crystal & symmetry & theory & remark & result \\
\hline
Li4Ge5O12 & #2 & r2SCAN+rVV10 & - & cell volume V (Z = 2) 409.1 Å³; volume per atom 9.740 Å³ \\
Hf3SeS5 & #146 & HSE06+D3(BJ) & - & cell volume V (hexagonal axes) 585.9 Å³; number of atoms in the cell 27 \\
Zr2Sc3N5 & #139 & r2SCAN meta-GGA & - & cell volume V 232.4 Å³; number of atoms in the cell 20; volume per atom 11.62 Å³ \\
NbMo3SSe7 & Pm & GFN1-xTB (tight binding) & doubtful: it relaxed to a cell whose proportions differ from the given one's by over 8% & cell volume V (12 atoms) 227.3 Å³; volume per atom 18.94 Å³ \\
silicon monoselenide (SiSe) & #62 & r2SCAN+D4 & - & cell volume V 175.6 Å³; number of atoms in the cell 8 \\
PtNiLa3 & #11 & r2SCAN meta-GGA & - & cell volume V (10 atoms) 271.0 Å³ \\
cesium hexafluoroniobate(V) (CsNbF6) & #148 & r2SCAN+rVV10 & - & cell volume V (hexagonal axes) 411.1 Å³; number of atoms in the cell 24 \\
BiCa4Se2I & #139 & MS-PBEl & - & cell volume V 502.5 Å³; number of atoms in the cell 16 \\
CuCo2W & #139 & DFT (PBEsol) & - & cell volume V 92.46 Å³; number of atoms in the cell 8; volume per atom 11.56 Å³ \\
Co4B3 & #15 & CHGNet 0.3.0 (machine-learned potential) & - & cell volume V (28 atoms) 233.5 Å³ \\
Ba4Pt8As3P & C222 & HSE06 hybrid DFT & - & cell volume V 876.0 Å³; number of formula units Z 2 \\
SnMn3 & #221 & DFT (PBEsol) & not the ground state & cell volume V (4 atoms) 53.52 Å³ \\
V2GeSn & #160 & DFT (PBE) & - & cell volume V (hexagonal axes) 234.7 Å³; number of formula units Z 3 \\
ScKNa2F6 & #225 & PET-MAD-S 1.6 (machine-learned potential) & - & cell volume V 695.4 Å³; number of atoms in the cell 40; volume per atom 17.39 Å³ \\
Cd2GeSiAs2P2 & C2 & DFT (PBEsol) & - & cell volume V 365.5 Å³; number of atoms in the cell 16 \\
Ag2K2SiS4 & #70 & r2SCAN+rVV10 & - & cell volume V (72 atoms) 1708 Å³; volume per atom 23.72 Å³ \\